| Formula | Space group | System | Theory | Calculated band gap [eV] |
|---|---|---|---|---|
| Ge4 Se5 Sn1 | C2/m | +0.5% uniaxial strain along [100] | HSE06 | 0.0 |